[GFN1-xTB (tight binding)] Mo1 Nb1 S2 Se2 (space group P3m1): unit cell volume = 107.6 Å³, number of atoms in the cell = 6
[r²SCAN] Dy3 Zn11 (space group Immm): unit cell volume = 483.8 Å³, number of formula units Z = 2
[r²SCAN] Ag2 Al1 Mg4 (space group R-3m): unit cell volume (hexagonal axes, Z = 3) = 416.9 Å³
[MACE-MPA-0+D3(BJ) (machine-learned potential)] Mo1 S2 Se2 W1 (space group P-6m2): unit cell volume = 115.4 Å³, number of formula units Z = 1
[MACE-MPA-0 (machine-learned potential)] Ag1 Br1 Cl1 Na1 (space group R3m): unit cell volume (hexagonal axes) = 297.2 Å³, number of atoms in the cell = 12
[vdW-DF2] Ag3 Au1 Sn4 (space group P2/m): unit cell volume (8 atoms) = 223.7 Å³
[r2SCAN+rVV10] CaCO3·6H2O (space group C2/c): unit cell volume = 716.7 Å³, number of formula units Z = 4
[HSE] tetragonal calcium titanate perovskite: unit cell volume = 222.9 Å³, number of atoms in the cell = 20